Simulation summary

With RPBE, we obtain for a (0001)-oriented Ge3Y5 surface in P6_3/mcm an E_ads(O) from RPBE of -3.21 eV.